* ordered CdTe₀.₅Se₀.₅ in P4̄m2: DFT-PBEsol (remark: doubtful) mean linear thermal expansion coefficient at 300 K 4.446 10⁻⁶/K